Computed values

* monoclinic Ag2 Cu1 Zn3 (C2/m, no. 12): DFT-r2SCAN Cu 3d PDOS at E_F (states/eV/Cu atom) 0.072, Ag 4d PDOS at E_F (states/eV/Ag atom) 0.035, Zn 3d PDOS at E_F (states/eV/Zn atom) 0.005
* orthorhombic Hf1 Pt1 Sc1 (Pnma, no. 62): DFT-r2SCAN Sc 3d PDOS at E_F (states/eV/Sc atom) 0.73, Hf 5d PDOS at E_F (states/eV/Hf atom) 0.52, Pt 5d PDOS at E_F (states/eV/Pt atom) 0.10
* monoclinic Al2 Au4 Cu3 (C2/m, no. 12): DFT-r2SCAN Cu 3d PDOS at E_F (states/eV/Cu atom) 0.091, Au 5d PDOS at E_F (states/eV/Au atom) 0.089, Al 3p PDOS at E_F (states/eV/Al atom) 0.40
* orthorhombic Rh1 Ru5 Y6 (Immm, no. 71): DFT-r2SCAN Y 4d PDOS at E_F (states/eV/Y atom) 0.35, Ru 4d PDOS at E_F (states/eV/Ru atom) 0.48, Rh 4d PDOS at E_F (states/eV/Rh atom) 0.29
* orthorhombic Ag2 Ni2 O5 (Fmmm, no. 69): r2SCAN+U Ag 4d PDOS at E_F (states/eV/Ag atom) 0.34, Ni 3d PDOS at E_F (states/eV/Ni atom) 0.15, O 2p PDOS at E_F (states/eV/O atom) 0.39
* Y2IrCu3Ga4 (P-4m2): DFT-r2SCAN Y 4d PDOS at E_F (states/eV/Y atom) 0.76, Ir 5d PDOS at E_F (states/eV/Ir atom) 0.76, Cu 3d PDOS at E_F (states/eV/Cu atom) 0.13, Ga 4s PDOS at E_F (states/eV/Ga atom) 0.032, Ga 4p PDOS at E_F (states/eV/Ga atom) 0.36
* tetragonal La1 Pd1 Sc1 (P4/nmm, no. 129): DFT-r2SCAN La 5d PDOS at E_F (states/eV/La atom) 1.42, La 4f PDOS at E_F (states/eV/La atom) 0.092, Sc 3d PDOS at E_F (states/eV/Sc atom) 0.95, Pd 4d PDOS at E_F (states/eV/Pd atom) 0.13
* triclinic Fr3 Se2 Te2 (P-1, no. 2): r2SCAN+rVV10 Te 5s PDOS at E_F (states/eV/Te atom) 0.010, Te 5p PDOS at E_F (states/eV/Te atom) 0.75, Se 4p PDOS at E_F (states/eV/Se atom) 1.23
* cubic Mn2 Rh1 Si1 (F-43m, no. 216): DFT-r2SCAN Mn 3d PDOS at E_F (states/eV/Mn atom) 0.80, Rh 4d PDOS at E_F (states/eV/Rh atom) 0.64, Si 3p PDOS at E_F (states/eV/Si atom) 0.43
* tetragonal Ni4 Sc5 Y1 (P4/mmm, no. 123): DFT-r2SCAN Y 4d PDOS at E_F (states/eV/Y atom) 1.53, Sc 3d PDOS at E_F (states/eV/Sc atom) 0.70, Ni 3d PDOS at E_F (states/eV/Ni atom) 0.47
* tetragonal Au2 Gd1 Si2 (I4/mmm, no. 139): DFT-r2SCAN Gd 5d PDOS at E_F (states/eV/Gd atom) 0.35, Gd 4f PDOS at E_F (states/eV/Gd atom) 0.066, Au 5d PDOS at E_F (states/eV/Au atom) 0.072, Si 3p PDOS at E_F (states/eV/Si atom) 0.21
* trigonal Au2 Ga2 Mg1 Sc1 (P-3m1, no. 164): DFT-r2SCAN Sc 3d PDOS at E_F (states/eV/Sc atom) 0.85, Au 5d PDOS at E_F (states/eV/Au atom) 0.10, Ga 4s PDOS at E_F (states/eV/Ga atom) 0.022, Ga 4p PDOS at E_F (states/eV/Ga atom) 0.40
* tetragonal Ba2 Pt1 Rh3 Sb4 (P-4m2, no. 115): DFT-r2SCAN Ba 5d PDOS at E_F (states/eV/Ba atom) 0.44, Rh 4d PDOS at E_F (states/eV/Rh atom) 0.64, Pt 5d PDOS at E_F (states/eV/Pt atom) 0.43, Sb 5s PDOS at E_F (states/eV/Sb atom) 0.037, Sb 5p PDOS at E_F (states/eV/Sb atom) 0.44
* orthorhombic Al1 Ca1 Sn1 (Pnma, no. 62): DFT-r2SCAN Ca 3d PDOS at E_F (states/eV/Ca atom) 0.40, Al 3p PDOS at E_F (states/eV/Al atom) 0.31, Sn 5s PDOS at E_F (states/eV/Sn atom) 0.053, Sn 5p PDOS at E_F (states/eV/Sn atom) 0.17
* orthorhombic In2 Mg1 Rh3 (Cmmm, no. 65): DFT-r2SCAN Rh 4d PDOS at E_F (states/eV/Rh atom) 0.37, In 5s PDOS at E_F (states/eV/In atom) 0.015, In 5p PDOS at E_F (states/eV/In atom) 0.11
* BaRhSn4 (Cmcm): DFT-r2SCAN Ba 5d PDOS at E_F (states/eV/Ba atom) 0.25, Rh 4d PDOS at E_F (states/eV/Rh atom) 0.45, Sn 5s PDOS at E_F (states/eV/Sn atom) 0.070, Sn 5p PDOS at E_F (states/eV/Sn atom) 0.34
* trigonal Br9 Cr2 Cs3 Sr1 (P-3m1, no. 164): r2SCAN+U+rVV10 Sr 4d PDOS at E_F (states/eV/Sr atom) 0.014, Cr 3d PDOS at E_F (states/eV/Cr atom) 0.39, Br 4p PDOS at E_F (states/eV/Br atom) 0.028
* tetragonal B1 N1 Ni1 Sr1 (P4/nmm, no. 129): DFT-r2SCAN Sr 4d PDOS at E_F (states/eV/Sr atom) 0.10, Ni 3d PDOS at E_F (states/eV/Ni atom) 0.082, B 2p PDOS at E_F (states/eV/B atom) 0.050, N 2p PDOS at E_F (states/eV/N atom) 0.038
* tetragonal Ga2 Pt9 Ta1 (P4/mmm, no. 123): DFT-r2SCAN Ta 5d PDOS at E_F (states/eV/Ta atom) 0.095, Pt 5d PDOS at E_F (states/eV/Pt atom) 0.47, Ga 4s PDOS at E_F (states/eV/Ga atom) 0.037, Ga 4p PDOS at E_F (states/eV/Ga atom) 0.089
* monoclinic P1 S2 Sn1 Y4 (P2/m, no. 10): DFT-r2SCAN Y 4d PDOS at E_F (states/eV/Y atom) 0.42, Sn 5s PDOS at E_F (states/eV/Sn atom) 0.002, Sn 5p PDOS at E_F (states/eV/Sn atom) 0.28, P 3p PDOS at E_F (states/eV/P atom) 0.064, S 3p PDOS at E_F (states/eV/S atom) 0.062
* tetragonal As4 Pd3 Rh1 Sr2 (P-4m2, no. 115): DFT-r2SCAN Sr 4d PDOS at E_F (states/eV/Sr atom) 0.37, Rh 4d PDOS at E_F (states/eV/Rh atom) 1.28, Pd 4d PDOS at E_F (states/eV/Pd atom) 0.38, As 4s PDOS at E_F (states/eV/As atom) 0.053, As 4p PDOS at E_F (states/eV/As atom) 0.54
* trigonal Rh3 Sn1 Ti2 (P-3m1, no. 164): DFT-r2SCAN Ti 3d PDOS at E_F (states/eV/Ti atom) 0.91, Rh 4d PDOS at E_F (states/eV/Rh atom) 0.61, Sn 5s PDOS at E_F (states/eV/Sn atom) 0.032, Sn 5p PDOS at E_F (states/eV/Sn atom) 0.31
* tetragonal Cd1 In3 Mg4 (P4/mmm, no. 123): DFT-r2SCAN Cd 4d PDOS at E_F (states/eV/Cd atom) 0.007, In 5s PDOS at E_F (states/eV/In atom) 0.11, In 5p PDOS at E_F (states/eV/In atom) 0.45
* cubic Au1 S4 Ti2 (Fd-3m, no. 227): DFT-r2SCAN Au 5d PDOS at E_F (states/eV/Au atom) 0.047, Ti 3d PDOS at E_F (states/eV/Ti atom) 1.13, S 3p PDOS at E_F (states/eV/S atom) 0.077